Computed values

Calculations on zinc-blende cadmium selenide in F-43m, No. 216 with DFT (r2SCAN) yield a conventional cell volume (8 atoms) of 231.3 Å³.
Calculations on K2EuGeSe5 in P2_1/c, No. 14 with hybrid DFT (HSE06) yield a cell volume (Z = 4) of 1080 Å³.
With DFT (r2SCAN), we obtain for SrNi2Si in R-3m, No. 166 a unit cell volume (hexagonal axes, 12 atoms) of 219.4 Å³ and a volume per atom of 18.28 Å³.
With r2SCAN+rVV10, we obtain for MnPdNi2 in P4/mmm, No. 123 a unit cell volume (4 atoms) of 49.31 Å³ and a volume per atom of 12.33 Å³.
Calculations on HfNiSi2 in P4/mmm with DFT (PBEsol) yield a unit cell volume of 55.86 Å³, a number of formula units Z of 1 and a volume per atom of 13.96 Å³.
Calculations on In3AlO6 in R-3, No. 148 with hybrid DFT (HSE06) yield a cell volume (hexagonal axes) of 706.1 Å³, a number of formula units Z of 6 and a volume per atom of 11.77 Å³.
Calculations on TiW2O6 in Pbcn, No. 60 with DFT (r2SCAN) yield a unit-cell volume (36 atoms) of 385.2 Å³.
With DFT (r2SCAN), we obtain for MnRhSi in Pnma, No. 62 a volume of the conventional unit cell of 166.8 Å³ and a number of atoms in the cell of 12.
Calculations on Mg3In4N6 in P-3m1, No. 164 with DFT (r2SCAN) yield a volume of the unit cell (Z = 1) of 181.0 Å³.
With DFT (r2SCAN), we obtain for Ruddlesden-Popper SrLa2Al2O7 in I4/mmm, No. 139 a cell volume V (Z = 2) of 289.7 Å³.
With DFT (PBE), we obtain for Re3P in Cmcm, No. 63 a unit cell volume of 225.6 Å³ and a number of atoms in the cell of 16.
Calculations on double half-Heusler Ti2FeNiSb2 with DFT (r2SCAN) yield a unit cell volume (Z = 4) of 406.6 Å³ and a volume per atom of 16.94 Å³.
Calculations on Y3TiO6 in R3 with MACE-MPA-0 (machine-learned potential) yield a unit cell volume (hexagonal axes, Z = 3) of 409.4 Å³.
With vdW-DF2, we obtain for Ag2MoI4O14 in C2/c, No. 15 a cell volume V of 1377 Å³ and a number of formula units Z of 4.
With DFT (r2SCAN), we obtain for NbTl3Sn in R-3m a unit-cell volume (hexagonal axes) of 429.0 Å³, a number of formula units Z of 3 and a volume per atom of 28.60 Å³.
With hybrid DFT (HSE06), we obtain for ZrSnO4 in Pmma, No. 51 a unit cell volume (24 atoms) of 297.6 Å³ and a volume per atom of 12.40 Å³.